First-principles data

## IrNa2Fr2O4 (#12)
DFT (r2SCAN) results
net magnetization: 0.00 μB/atom

## Mo2V2O11 (#166)
r²SCAN+rVV10 results
net magnetization: 0.00 μB/atom

## CoLi4F7 (#44)
r²SCAN+U results
net magnetization: 0.00 μB/atom

## Sr3BiO6 (R-3)
DFT (r2SCAN) results
net magnetization: 0.10 μB/atom

## FeRuMg2O6 (#146), R3 order with 77% unlike pairs
MGGAC results
remark: doubtful
net magnetization: 0.60 μB/atom

## Sn2GaLiP4 (#82)
hybrid DFT (HSE06) results
net magnetization: 0.00 μB/atom

## PuOF (P4/nmm)
r²SCAN+U results
net magnetization: 0.00 μB/atom

## Pd2ScCa (#123)
DFT (r2SCAN) results
net magnetization: 0.00 μB/atom

## PdNi2V (#139)
DFT (r2SCAN) results
net magnetization: 0.00 μB/atom

## Hg7Rb2S8 (#164)
r²SCAN+rVV10 results
net magnetization: 0.00 μB/atom

## MnFe3Rh12 (P4/mmm)
DFT (r2SCAN) results
net magnetization: 0.57 μB/atom

## Fe3W2As (#194), on the lattice of W2Fe3P
GAM results
net magnetization: 1.10 μB/atom